| Crystal | Symmetry | Method | Permittivity at 633 nm (ε1) | Permittivity at 633 nm (ε2) |
|---|---|---|---|---|
| Mg₄HfZn₅ | P4/mmm | r2SCAN meta-GGA | -19 | 22 |